DFT results

Calculations on Y6AsBi5 (C2/m, No. 12) with DFT-r2SCAN yield a conventional cell volume of 728.9 Å³ and a number of atoms in the cell of 24.
With DFT-r2SCAN, we obtain for Sr2MgPd3Zn4 (P-4m2, No. 115) a conventional cell volume of 204.0 Å³ and a number of atoms in the cell of 10.
With HSE06+D3(BJ), we obtain for ZrVBr6 (P-31m, No. 162) a cell volume V of 230.5 Å³, a number of atoms in the cell of 8 and a volume per atom of 28.81 Å³.
Calculations on Ir3Co3Al2 (P-6m2, No. 187) with vdW-DF2 (remark: doubtful) yield a conventional cell volume (8 atoms) of 113.7 Å³ and a volume per atom of 14.21 Å³.
Calculations on MgSn2O3 (Pmm2, No. 25) with DFT-r2SCAN yield a volume of the conventional unit cell (12 atoms) of 226.8 Å³.
Calculations on AuCu3O2 (P2) with DFT-r2SCAN yield a unit cell volume (12 atoms) of 166.7 Å³.
With DFT-r2SCAN, we obtain for Zn3WN4 (Pmn21, No. 31) a unit-cell volume (Z = 2) of 195.5 Å³.
Calculations on MgGa2S4 (R3m, No. 160) with MS1 yield a unit cell volume (hexagonal axes) of 824.1 Å³ and a number of formula units Z of 6.
With PBE+D3, we obtain for β-InSe (P63/mmc, No. 194) a unit-cell volume (8 atoms) of 240.9 Å³.
With DFT-PBEsol, we obtain for GdNiIn2 (Cmcm) a volume of the conventional unit cell (Z = 4) of 325.0 Å³.
Calculations on BaTa2As2O11 (R-3m, No. 166) with MS0 yield a cell volume (hexagonal axes) of 755.3 Å³, a number of atoms in the cell of 48 and a volume per atom of 15.74 Å³.
Calculations on BaSrTi2O6 (P4/mmm) with SevenNet-l3i5 (machine-learned potential) yield a unit-cell volume (10 atoms) of 127.0 Å³ and a volume per atom of 12.70 Å³.